Simulation summary

* CdKRbSe₄Zn₂ in Cm: DFT (PBEsol) cell volume V (Z = 2) 467.1 Å³, volume per atom 25.95 Å³